Simulation summary

crystal, space group, system, experiment, theory, remark, result
GaSiTe, R3̄m, -, -, r2SCAN+SOC, "The undoped crystal's own electrons and holes change the coefficient by 10 μV/K or more up to 10¹⁸ per cm³ at 900 K, and the second set's often at heavier doping and lower temperature too. Those values hang on the gap, and on giving electrons and holes the same relaxation time. r2SCAN usually makes a gap too narrow. HSE06 gives these bands a gap of 1.08 eV", "undoped thermopower at 600 K with ∇T along a -430 uV/K; undoped thermopower at 900 K with ∇T along a -343 uV/K; S_c (undoped, 600 K) 324 uV/K; S_c (undoped, 900 K) 278 uV/K"
MgGa₂O₄, Cm, -, "MgGa2O4 (spinel, Fd-3m): bulk modulus = 192 GPa (single crystal, 298 K, calculated from measured stiffnesses)", r2SCAN, -, K_0 191 GPa
ordered IrPTe₀.₅S₀.₅, P2₁, -, -, r2SCAN+D3(BJ)-ATM, -, average electron effective mass 0.63 m_e
Sr₂ZnAsN, P2₁/m, holes, -, r2SCAN+SOC, "The undoped crystal's own electrons and holes change the coefficient by 10 μV/K or more up to 10¹⁸ per cm³ at 900 K, and the second set's often at heavier doping and lower temperature too. Those values hang on the gap, and on giving electrons and holes the same relaxation time. r2SCAN usually makes a gap too narrow", Seebeck coefficient α for a doping density of 1e+18/cm³ at 600 K 541 uV/K; Seebeck coefficient α for a doping density of 1e+19/cm³ at 600 K 345 uV/K; Seebeck coefficient α for a doping density of 1e+20/cm³ at 600 K 165 uV/K; Seebeck coefficient α for a doping density of 1e+21/cm³ at 600 K 31 uV/K
Na₄FeO₃, Cc, at a temperature of 300 K, -, r2SCAN+U, -, 50% thermal conductivity accumulation frequency at 100 nm grain size 64 cm-1; 90% thermal conductivity accumulation frequency at 100 nm grain size 213 cm-1
body-centered cubic W, -, -, -, r2SCAN, -, DOS at the Fermi level 0.38 per eV per atom
BaIn2Ge2, P-3m1, -, -, "Meep, on r2SCAN", -, wire-grid extinction ratio (ER) at λ = 193 nm 6.8 dB; transmittance of the wire-grid polariser at a wavelength of 193 nm 26 %
BaAg₂Al₃, P6/mmm, -, -, r2SCAN, -, EFG V_zz (Al) 0.77 ×10²¹ V/m²; Al quadrupolar asymmetry parameter η_Q 0.86; absolute value of eQV_zz/h at the aluminum nucleus 2.75 MHz; highest NQR transition frequency for Al 0.743 MHz
Fd3̄m NdPt₂(111)/C2/m Sc₂Si₂O₇(110) stack, -, -, -, r2SCAN+rVV10 with HSE06 band edges, this method failed a lab check: a barrier's change between two metals on one substrate; 4f levels left out, Φ_Bn 1.87 eV; Φ_Bp 4.52 eV
LaYMg₂Au₄, R3̄m, -, -, r2SCAN, -, ε_1 at 633 nm -8.5; imaginary permittivity ε″ at 633 nm 11
ordered Hf₀.₅Zr₀.₅Mo₂O₈, C2, -, -, evGW0@r2SCAN, -, onset of the high-absorption region (α ≥ 10/μm) 5.236 eV; reflectance (589 nm) 13.71 %; refractive index at 589 nm 2.176; extinction coefficient at 589 nm 0.000; refractive index at 193 nm 3.034; extinction coefficient at 193 nm 1.225
non-crystalline Ge-doped Al₂O₃ (20 cation % Ge), -, -, -, r2SCAN+rVV10, a learned potential made the glass, ε_∞ 2.93; ε_static 8.59
O3-NaRhO2, R-3m, F on O's site, -, r2SCAN with HSE06 band edges, -, "PL FWHM (300 K, hole capture, initial charge 0) 0.39 eV"
PTe₂O₇, Pca2₁, -, -, r2SCAN, -, EFG V_zz (P) 1.50 ×10²¹ V/m²; P quadrupolar asymmetry parameter η_Q 0.79
Ni₂ScTaO₆, R3, at a temperature of 600 K, -, r2SCAN+U, -, phonon frequency at which cumulative κ_lat reaches 50% of the total 61 cm-1; phonon frequency at which cumulative κ_lat reaches 90% of the total 128 cm-1
AlN, F-43m, +2.4% shear strain between [001] and [110], -, HSE06, -, lowest zone-centre optic mode frequency (negative when imaginary) 655.4 cm-1
Ca3Pt4As4, Pmmm, -, -, r2SCAN, -, ε_1 at 633 nm -0.51; imaginary permittivity ε″ at 633 nm 12
CeMnO(AsO₄), C2/c, -, -, r2SCAN+U, -, Ce local moment 0.94 μB; Mn local moment 3.89 μB
BaBi₂Sb, C2/m, -, -, r2SCAN+rVV10, -, N_5d(E_F) of Ba in states/(eV·Ba atom) 0.23; N_6s(E_F) of Bi in states/(eV·Bi atom) 0.026; N_6p(E_F) of Bi in states/(eV·Bi atom) 0.38; N_5s(E_F) of Sb in states/(eV·Sb atom) 0.034; N_5p(E_F) of Sb in states/(eV·Sb atom) 0.36
Y₂Mn₁₂P₇, P6̄, -, -, r2SCAN, -, elastic constant C11 193 GPa; elastic constant C12 34.5 GPa; elastic constant C13 43.6 GPa; elastic constant C33 167 GPa; elastic constant C44 83.0 GPa
arsenic replacing silicon at the interface between PdSi(001) and Si(111), -, areal density 0.65 × 10¹⁴ cm⁻², -, r2SCAN, the reference site may not be converged; an idealized interface; this method failed its lab check, solute segregation energy ΔE_seg referenced to a bulk-like site in Si -0.57 eV; ΔE_seg (PdSi bulk → interface) -0.81 eV
weberite-type Y₃TaO₇, C222₁, -, -, r2SCAN, -, square root of the per-axis mean-square displacement (MSD) of Y at 0 K 0.036 angstrom; square root of the per-axis mean-square displacement (MSD) of Ta at 0 K 0.027 angstrom; square root of the per-axis mean-square displacement (MSD) of O at 0 K 0.057 angstrom
B1 SrSe, -, lattice parameters and atomic positions from r2SCAN+rVV10, "band gap = 3.81 eV (NaCl type, single crystal, 2 K, indirect, X conduction band to Gamma valence band)", G0W0 from r2SCAN, -, calculated band gap E_g 3.97 eV
Cs₂LiNbS₄, P1̄, "neutral vacancy on the niobium sublattice, Nb-rich", -, r2SCAN+rVV10, ends as S on Nb's site beside a vacancy of S, unrelaxed E_form 10.86 eV; change in net magnetic moment 1 μB